Computed values

formula, space group, case, theory, remark, highest Γ-point phonon frequency [1/cm]
hexagonal Ra2SrBr6, P-6, -, r2SCAN+rVV10, without LO-TO splitting, 143
tetragonal SrBe2N2, I4/mcm, -, r²SCAN, without LO-TO splitting, 1045
alpha-hafnium metal, -, under an applied pressure of 2 GPa, PBEsol, without LO-TO splitting, 111
triclinic Sc16O21, P-1, -, r²SCAN, without LO-TO splitting, 664
tetragonal TiSiC2, P-4m2, -, PBEsol, without LO-TO splitting, 760
cubic YCu2In, Fm-3m, same cell size and shape as YAg2In, PBEsol, without LO-TO splitting, 145
tetragonal YInN2, P-4m2, -, LDA, without LO-TO splitting, 576
cubic TaWNbRu, F-43m, -, PBEsol, without LO-TO splitting, 246
rhombohedral CaCS3, R-3c, -, HSE06, without LO-TO splitting, 949
trigonal Sr2AcN2Cl, P-3m1, -, r²SCAN, without LO-TO splitting, 453
Pt2CuAl, P4/mmm, -, r²SCAN, without LO-TO splitting, 255
cubic HfPtSi, F-43m, -, rSCAN, without LO-TO splitting, 262